Simulation summary

At the PBEsol+DMFT level, WIr3Co2 (No. 12) (uniaxial strain ∥ [001]: -0.75%) shows an electronic specific-heat coefficient γ of 23.136 mJ/(mol K²).
At the PBEsol+DMFT level, NbNi2 (No. 139) shows an electronic specific-heat coefficient γ of 4.608 mJ/(mol K²).
According to PBEsol+DMFT, the (100) surface of FeIr2 (C2/m) (14.0 Å film) (remark: not the ground state) has an electronic specific-heat coefficient γ of 23.496 mJ/(mol K²).
According to PBEsol+DMFT, TiTaSi (No. 129) has an electronic specific-heat coefficient γ of 4.680 mJ/(mol K²).
According to PBEsol+DMFT, Hf2VCN2 (No. 44) (at the lattice parameters of Hf2TiCN2) has an electronic specific-heat coefficient γ of 15.138 mJ/(mol K²).
According to PBEsol+DMFT, LuCoPO (P4/nmm) (+1.5% biaxial strain in the (001) plane, other dimensions held) has an electronic specific-heat coefficient γ of 8.864 mJ/(mol K²).
According to PBEsol+DMFT, CoPdNi3 (No. 44) has an electronic specific-heat coefficient γ of 132.75 mJ/(mol K²).
According to PBEsol+DMFT, Zr3VSe8 (R-3m) has an electronic specific-heat coefficient γ of 37.73 mJ/(mol K²).
According to PBEsol+DMFT, Mg6NiPtPd4 (No. 139) (uniaxial strain ∥ [001]: -1.6%) has an electronic specific-heat coefficient γ of 9.68 mJ/(mol K²).
According to PBEsol+DMFT, Cr2Mn (No. 63) (ε_biax = +1.6% in the (010) plane) has an electronic specific-heat coefficient γ of 13.269 mJ/(mol K²).
According to PBEsol+DMFT, RuSeF (No. 156) has an electronic specific-heat coefficient γ of 9.078 mJ/(mol K²).
According to PBEsol+DMFT, PdNi2P(010) (No. 63) (film thickness 8.3 Å) has an electronic specific-heat coefficient γ of 7.516 mJ/(mol K²).
According to PBEsol+DMFT, VZnHgGa (No. 47) has an electronic specific-heat coefficient γ of 14.040 mJ/(mol K²).
At the PBEsol+DMFT level, ordered YW0.5Mo0.5 (No. 99) shows an electronic specific-heat coefficient γ of 4.514 mJ/(mol K²).
According to PBEsol+DMFT, CoNi5 (No. 123) has an electronic specific-heat coefficient γ of 132.66 mJ/(mol K²).
According to PBEsol+DMFT, Ni2In3 (No. 164) (ε_biax = -1% in the (11-20) plane) has an electronic specific-heat coefficient γ of 4.940 mJ/(mol K²).
At the PBEsol+DMFT level, W5Mo (No. 164) shows an electronic specific-heat coefficient γ of 6.696 mJ/(mol K²).
At the PBEsol+DMFT level, Nb8BC3 (No. 12) shows an electronic specific-heat coefficient γ of 13.06 mJ/(mol K²).
According to PBEsol+DMFT, ZrTa2Fe3 (No. 123) (biaxially strained by +2.4% in the (001) plane, cell otherwise fixed) has an electronic specific-heat coefficient γ of 42.468 mJ/(mol K²).
According to PBEsol+DMFT, Ca2IrRhAl (Imm2) has an electronic specific-heat coefficient γ of 4.920 mJ/(mol K²).
According to PBEsol+DMFT, Hf2TiAg (No. 123) has an electronic specific-heat coefficient γ of 8.848 mJ/(mol K²).
According to PBEsol+DMFT, TiMo5 (No. 2) has an electronic specific-heat coefficient γ of 8.676 mJ/(mol K²).
According to PBEsol+DMFT, Ti4InN2S (P-6m2) (+2.4% biaxial strain in the (11-20) plane) has an electronic specific-heat coefficient γ of 12.608 mJ/(mol K²).
According to PBEsol+DMFT, CrCo3 (No. 139) (ε_biax = -1% in the (001) plane) has an electronic specific-heat coefficient γ of 26.868 mJ/(mol K²).